DFT results

| formula | symmetry | system | functional | electronic heat capacity coefficient γ [mJ/(mol K²)] | experimental value |
|---|---|---|---|---|---|
| Co₂CaGe₂ | I4/mmm | - | PBEsol+DMFT | 6.265 | - |
| (10-11)-oriented Sn₄AgRh₂ surface | R-3m | 3.6 Å thin film | PBEsol+DMFT | 7.455 | - |
| TiAl3-type Pt₃V | - | (001) biaxial strain, ε_∥ = +2.4%, ε_⊥ = 0 | PBEsol+DMFT | 16.164 | - |
| SrRuO3 | I4/mcm | - | PBEsol+DMFT | 39.160 | SrRuO3 (Pnma): Sommerfeld coefficient 33 mJ/(mol K²) |
| Cr₆O | P-31m | - | PBEsol+DMFT | 23.835 | - |
| GaMo | Pnma | - | PBEsol+DMFT | 6.006 | - |
| Mn₅V₄Nb | P4/mmm | - | PBEsol+DMFT | 11.08 | - |
| AlCoLa | C2/m | - | PBEsol+DMFT | 7.074 | - |
| V₂S₃Te | P3m1 | - | PBEsol+DMFT | 33.240 | - |
| V₂Mo₂STe₇ | P3m1 | - | PBEsol+DMFT | 47.64 | - |
| Sc6FeSe2 | P-62m | - | PBEsol+DMFT | 22.014 | - |
| MoSi2-type PdZr₂ | I4/mmm | [110]–[001] shear strain: +4.5% | PBEsol+DMFT | 5.451 | - |
| W₂TaNbSi₂ | Fmm2 | - | PBEsol+DMFT | 11.772 | - |
| TiW₂Nb₂C₅ | P3m1 | - | PBEsol+DMFT | 10.82 | - |
| HfV2WN4 | Pmm2 | on the lattice of HfNb2WN4 | PBEsol+DMFT | 14.680 | - |
| Al₂NbZr₃C₂ | P3m1 | - | PBEsol+DMFT | 6.896 | - |
| (010)-oriented Mo₆Nb₂Ti surface | P-1 | 13.3 Å thin film | PBEsol+DMFT | 21.204 | - |
| CoYSi₂ | Cmcm | - | PBEsol+DMFT | 5.144 | - |
| TiZr₃N | Pm-3m | - | PBEsol+DMFT | 15.255 | - |
| RhIn2 | Fm-3m | - | PBEsol+DMFT | 3.750 | - |
| ZrPdSi | Pnma | - | PBEsol+DMFT | 0.510 | - |
| CuCo | Pm-3m | - | PBEsol+DMFT | 42.84 | - |
| MoWGe₄ | P4/mmm | - | PBEsol+DMFT | 3.450 | - |
| AlFe₆Si | P-6m2 | - | PBEsol+DMFT | 160.16 | - |